r2SCAN+rVV10 gives rhombohedral CuScTe₂ (R3m, No. 160) a phonon band center of 133 cm^-1, a Debye temperature θ_D from the average phonon frequency of 255 K, a largest phonon DOS gap of 0 cm^-1, a vibrational energy at 0 K of 24.7 meV per atom and a specific heat capacity at constant volume c_V (T = 298 K) of 0.264 kJ/(kg K).
r2SCAN meta-GGA gives trigonal BiRhTiO₆ (P312, No. 149) a phonon band center of 342 cm^-1, a Debye temperature θ_D from the average phonon frequency of 656 K, a largest phonon DOS gap of 65 cm^-1, a vibrational energy at 0 K of 63.6 meV per atom and a specific heat capacity at constant volume c_V (T = 298 K) of 0.384 kJ/(kg K).
r2SCAN+U+rVV10 gives NH4VO(PO4)·H2O (P21) a first moment of the normalized nitrogen partial phonon density of states of 632 cm^-1, a first moment of the normalized hydrogen partial phonon density of states of 1712 cm^-1, a first moment of the normalized vanadium partial phonon density of states of 346 cm^-1, a first moment of the normalized phosphorus partial phonon density of states of 631 cm^-1 and a first moment of the normalized oxygen partial phonon density of states of 482 cm^-1.
r2SCAN meta-GGA predicts that BaLaCuO2(BO3) (P4bm) has a first moment of the normalized barium partial phonon density of states of 100 cm^-1, a first moment of the normalized lanthanum partial phonon density of states of 140 cm^-1, a first moment of the normalized copper partial phonon density of states of 209 cm^-1, a first moment of the normalized boron partial phonon density of states of 878 cm^-1 and a first moment of the normalized oxygen partial phonon density of states of 405 cm^-1.
r2SCAN meta-GGA gives trigonal La₃Ga₃Al₂SnO₁₄ (P321, No. 150) a first moment of the normalized lanthanum partial phonon density of states of 125 cm^-1, a first moment of the normalized gallium partial phonon density of states of 249 cm^-1, a first moment of the normalized aluminum partial phonon density of states of 489 cm^-1, a first moment of the normalized tin partial phonon density of states of 216 cm^-1 and a first moment of the normalized oxygen partial phonon density of states of 443 cm^-1.
r2SCAN+U predicts that monoclinic La₂MnO₆ (C2/c, No. 15) has a first moment of the normalized lanthanum partial phonon density of states of 133 cm^-1, a first moment of the normalized manganese partial phonon density of states of 405 cm^-1 and a first moment of the normalized oxygen partial phonon density of states of 393 cm^-1.
r2SCAN meta-GGA gives cubic Sc₃GaC (Pm-3m, No. 221) a phonon band center of 259 cm^-1, a Debye temperature θ_D from the average phonon frequency of 497 K, a largest phonon DOS gap of 77 cm^-1, a vibrational energy at 0 K of 48.2 meV per atom and a specific heat capacity at constant volume c_V (T = 298 K) of 0.493 kJ/(kg K).
r2SCAN meta-GGA gives orthorhombic Cu(PF₆)F (Imma, No. 74) a first moment of the normalized copper partial phonon density of states of 198 cm^-1, a first moment of the normalized phosphorus partial phonon density of states of 613 cm^-1 and a first moment of the normalized fluorine partial phonon density of states of 378 cm^-1.
r2SCAN meta-GGA gives Mg2HfO4 (Fd-3m) a first moment of the normalized magnesium partial phonon density of states of 332 cm^-1, a first moment of the normalized hafnium partial phonon density of states of 169 cm^-1 and a first moment of the normalized oxygen partial phonon density of states of 453 cm^-1.
r2SCAN meta-GGA gives trigonal Ag₂GaAlO₄ (P-3m1, No. 164) a first moment of the normalized silver partial phonon density of states of 132 cm^-1, a first moment of the normalized gallium partial phonon density of states of 244 cm^-1, a first moment of the normalized aluminum partial phonon density of states of 396 cm^-1 and a first moment of the normalized oxygen partial phonon density of states of 486 cm^-1.
r2SCAN+rVV10 predicts that Rb2MnSe2 (Ibam) has a first moment of the normalized rubidium partial phonon density of states of 74 cm^-1, a first moment of the normalized manganese partial phonon density of states of 167 cm^-1 and a first moment of the normalized selenium partial phonon density of states of 117 cm^-1.
r2SCAN+U predicts that Co3Sb4O6F6 (R3) has a first moment of the normalized cobalt partial phonon density of states of 218 cm^-1, a first moment of the normalized antimony partial phonon density of states of 166 cm^-1, a first moment of the normalized oxygen partial phonon density of states of 436 cm^-1 and a first moment of the normalized fluorine partial phonon density of states of 220 cm^-1.
r2SCAN meta-GGA gives HfRh3B (Pm-3m) a first moment of the normalized hafnium partial phonon density of states of 98 cm^-1, a first moment of the normalized rhodium partial phonon density of states of 153 cm^-1 and a first moment of the normalized boron partial phonon density of states of 604 cm^-1.
r2SCAN meta-GGA predicts that hexagonal WRu₃ (P6₃/mmc, No. 194) has a first moment of the normalized tungsten partial phonon density of states of 121 cm^-1 and a first moment of the normalized ruthenium partial phonon density of states of 187 cm^-1.
r2SCAN meta-GGA predicts that orthorhombic Cu₂SnSe₂S (Cmc2₁, No. 36) has a first moment of the normalized copper partial phonon density of states of 117 cm^-1, a first moment of the normalized tin partial phonon density of states of 131 cm^-1, a first moment of the normalized selenium partial phonon density of states of 153 cm^-1 and a first moment of the normalized sulfur partial phonon density of states of 244 cm^-1.
r2SCAN meta-GGA predicts that tetragonal MgInRhO₄ (P4₁22, No. 91) has a first moment of the normalized magnesium partial phonon density of states of 336 cm^-1, a first moment of the normalized indium partial phonon density of states of 168 cm^-1, a first moment of the normalized rhodium partial phonon density of states of 258 cm^-1 and a first moment of the normalized oxygen partial phonon density of states of 470 cm^-1.
r2SCAN meta-GGA gives tetragonal Ti₂Bi (I4/mmm, No. 139) a first moment of the normalized titanium partial phonon density of states of 186 cm^-1 and a first moment of the normalized bismuth partial phonon density of states of 89 cm^-1.
r2SCAN+rVV10 predicts that cubic Rb₃SbS₃ (P2₁3, No. 198) has a first moment of the normalized rubidium partial phonon density of states of 73 cm^-1, a first moment of the normalized antimony partial phonon density of states of 120 cm^-1 and a first moment of the normalized sulfur partial phonon density of states of 190 cm^-1.
r2SCAN meta-GGA gives FeCoAs (P-62m) a phonon band center of 191 cm^-1, a Debye temperature θ_D from the average phonon frequency of 367 K, a largest phonon DOS gap of 0 cm^-1, a vibrational energy at 0 K of 35.6 meV per atom and a specific heat capacity at constant volume c_V (T = 298 K) of 0.365 kJ/(kg K).
r2SCAN meta-GGA predicts that hexagonal Hf₂N₂S (P6₃/mmc, No. 194) has a first moment of the normalized hafnium partial phonon density of states of 154 cm^-1, a first moment of the normalized nitrogen partial phonon density of states of 564 cm^-1 and a first moment of the normalized sulfur partial phonon density of states of 259 cm^-1.
r2SCAN+rVV10 predicts that monoclinic C₂H₁₀Li₂N₂O₈S₂ (C2/c, No. 15) has a first moment of the normalized lithium partial phonon density of states of 435 cm^-1, a first moment of the normalized carbon partial phonon density of states of 820 cm^-1, a first moment of the normalized oxygen partial phonon density of states of 500 cm^-1, a first moment of the normalized nitrogen partial phonon density of states of 726 cm^-1, a first moment of the normalized hydrogen partial phonon density of states of 1774 cm^-1 and a first moment of the normalized sulfur partial phonon density of states of 677 cm^-1.
r2SCAN+rVV10 predicts that HgVO3 (P-1) has a first moment of the normalized mercury partial phonon density of states of 81 cm^-1, a first moment of the normalized vanadium partial phonon density of states of 379 cm^-1 and a first moment of the normalized oxygen partial phonon density of states of 430 cm^-1.
r2SCAN+rVV10 gives rhombohedral Cs₂LiScCl₆ (R-3m, No. 166) a first moment of the normalized cesium partial phonon density of states of 57 cm^-1, a first moment of the normalized lithium partial phonon density of states of 235 cm^-1, a first moment of the normalized scandium partial phonon density of states of 232 cm^-1 and a first moment of the normalized chlorine partial phonon density of states of 153 cm^-1.
r2SCAN+rVV10 predicts that rhombohedral TlSbTe₂ (thallium antimony telluride) (R-3m, No. 166) has a first moment of the normalized thallium partial phonon density of states of 44 cm^-1, a first moment of the normalized antimony partial phonon density of states of 78 cm^-1 and a first moment of the normalized tellurium partial phonon density of states of 85 cm^-1.